First-principles data

compound & space group & functional & result & measured \\
\hline
Ca5 La1 & No. 189 & r²SCAN & energy above hull 33 meV/atom; cohesive energy 2.36 eV/atom; states at Fermi level 0.80 per eV per atom; unenhanced Sommerfeld coefficient 11.34 mJ/(mol K²); density 2.21 g/cm³ & - \\
Ba1 Ge2 Ni1 & No. 166 & r²SCAN & energy above hull 55 meV/atom; cohesive energy 4.12 eV/atom; states at Fermi level 0.39 per eV per atom; unenhanced Sommerfeld coefficient 3.64 mJ/(mol K²); density 6.43 g/cm³ & - \\
Fe2 Ni5 Pt2 & No. 12 & r²SCAN & energy above hull 128 meV/atom; cohesive energy 4.97 eV/atom; states at Fermi level 0.75 per eV per atom; unenhanced Sommerfeld coefficient 15.93 mJ/(mol K²); density 12.09 g/cm³; formation energy with spin-orbit coupling -0.084 eV/atom & - \\
Cu6ScO8I & Fm-3m & r²SCAN & energy above hull 0.0 meV/atom; cohesive energy 4.43 eV/atom; states at Fermi level 0.22 per eV per atom; unenhanced Sommerfeld coefficient 8.2 mJ/(mol K²); density 5.97 g/cm³; formation energy with spin-orbit coupling -1.216 eV/atom & - \\
Ca2 Ge4 Ni1 Pt3 & No. 115 & r²SCAN & energy above hull 19 meV/atom; cohesive energy 4.89 eV/atom; states at Fermi level 0.46 per eV per atom; unenhanced Sommerfeld coefficient 10.8 mJ/(mol K²); density 9.23 g/cm³; formation energy with spin-orbit coupling -0.744 eV/atom & - \\
As2 Ge2 Sr1 & No. 166 & r²SCAN+rVV10 & energy above hull 113 meV/atom; cohesive energy 3.72 eV/atom; states at Fermi level 0.015 per eV per atom; unenhanced Sommerfeld coefficient 0.15 mJ/(mol K²); density 5.37 g/cm³ & - \\
Ba2In3Sn & Pmm2 & r²SCAN & energy above hull 32 meV/atom; cohesive energy 3.07 eV/atom; states at Fermi level 0.39 per eV per atom; unenhanced Sommerfeld coefficient 5.52 mJ/(mol K²); density 5.70 g/cm³; formation energy with spin-orbit coupling -0.652 eV/atom & - \\
Au2 Cu8 Ga1 & No. 2 & r²SCAN & energy above hull 18 meV/atom; cohesive energy 3.76 eV/atom; states at Fermi level 0.29 per eV per atom; unenhanced Sommerfeld coefficient 7.5 mJ/(mol K²); density 11.36 g/cm³; formation energy with spin-orbit coupling -0.057 eV/atom & - \\
Ag3 Cr1 O6 & No. 36 & r²SCAN & energy above hull 74 meV/atom; cohesive energy 3.69 eV/atom; states at Fermi level 0.24 per eV per atom; unenhanced Sommerfeld coefficient 5.6 mJ/(mol K²); density 5.69 g/cm³ & - \\
Ge2 Na1 Pd3 & No. 74 & r²SCAN & energy above hull 0.0 meV/atom; cohesive energy 4.03 eV/atom; states at Fermi level 0.20 per eV per atom; unenhanced Sommerfeld coefficient 2.76 mJ/(mol K²); density 7.65 g/cm³ & - \\
Hf3MnRh2 & P4/mmm & r²SCAN & energy above hull 29 meV/atom; cohesive energy 6.18 eV/atom; states at Fermi level 0.47 per eV per atom; unenhanced Sommerfeld coefficient 6.60 mJ/(mol K²); density 13.25 g/cm³; formation energy with spin-orbit coupling -0.661 eV/atom & - \\
Al1 Au2 & No. 36 & r²SCAN & energy above hull 4 meV/atom; cohesive energy 3.80 eV/atom; states at Fermi level 0.18 per eV per atom; unenhanced Sommerfeld coefficient 1.23 mJ/(mol K²); density 13.88 g/cm³; formation energy with spin-orbit coupling -0.338 eV/atom & Al1 Au2 (γ): formation enthalpy = -104.7 kJ/mol \\